Q: What does r2SCAN meta-GGA give for AgPtSr2N (space group P4/mmm, no. 123)?
A: The (ρλ)_max (worst transport axis) is 30.3 ×10⁻¹⁶ Ω m².

Q: What does r2SCAN meta-GGA give for Am4Se7S (space group P1, no. 1)?
A: The (ρλ)_max (worst transport axis) is 43.2 ×10⁻¹⁶ Ω m² and the charge-current spin polarization P_j is -45 %.